RPA+ on HSE06's orbitals gives diffusion of interstitial calcium in zinc blende CdTe (+2 charge state) (remark: this method missed its lab check) a migration barrier (in all three dimensions) of 1.08 eV.

r2SCAN predicts that diffusion of interstitial zirconium in ordered crystalline InGaZnO₄ in No. 10 (+4 charge state) (remark: In r2SCAN a form with the displaced host atom further from the guest, or the host further rearranged, lies up to 0.9 eV below the lowest compact form) has a migration barrier (along [0 1 0]) of 1.54 eV, a upper bound on the migration barrier (within the (1 0 -1) plane) of 2.04 eV and a upper bound on the migration barrier (in all three dimensions) of 2.13 eV.

r2SCAN gives diffusion of interstitial lanthanum in zircon-type HfSiO₄ (+3 charge state) (remark: this method missed its lab check) a migration barrier (along [0 0 1]) of 1.91 eV.

r2SCAN gives migration of the P_As–V_As pair in zinc blende AlAs in No. 216 (+1 charge state) (remark: The lowest form's or the saddle's largest moves, in the smaller cell and then in HSE06, add up to over 0.8 Å, so HSE06's value is less sure) a migration barrier (in all three dimensions) of 2.70 eV and a top of the highest hop in which the guest moves of 2.70 eV.

HSE06 predicts that migration of the Ti_Hf–V_Hf pair in polar orthorhombic HfO₂ in No. 29 (-4 charge state) has a migration barrier (along [0 0 1]) of 2.50 eV and a top of the highest hop in which the guest moves of 2.37 eV.

r2SCAN predicts that diffusion of interstitial iron in bixbyite Y₂O₃ in No. 206 (neutral, unpaired electrons: 2) has a migration barrier (in all three dimensions) of 0.90 eV.

RPA+ on r2SCAN's orbitals predicts that Cr migration by the interstitial mechanism in InGaAs2 (ordered zinc-blende, charge +1, unpaired electrons: 5) has a migration barrier (within the (0 0 1) plane) of 0.40 eV.

r2SCAN gives diffusion of interstitial vanadium in ordered zinc blende SiGe in No. 216 (+2 charge state, unpaired electrons: 3) a migration barrier (in all three dimensions) of 1.45 eV.

HSE06 gives migration of the Sn_In–V_In pair in zinc blende InP (-2 charge state) (remark: this method missed its lab check) a migration barrier (in all three dimensions) of 2.09 eV.

HSE06 gives diffusion of interstitial germanium in zinc blende ZnS in No. 216 (neutral) a migration barrier (in all three dimensions) of 0.69 eV.

r2SCAN predicts that diffusion of interstitial sulfur in θ-Al₂O₃ in No. 12 (neutral) has a migration barrier (along [0 1 0]) of 0.08 eV, a upper bound on the migration barrier (within the (2 0 -1) plane) of 2.51 eV and a upper bound on the migration barrier (in all three dimensions) of 3.01 eV.

r2SCAN predicts that F migration by the interstitial mechanism in Ti in P63/mmc (hcp) has a migration barrier (in all three dimensions) of 1.51 eV.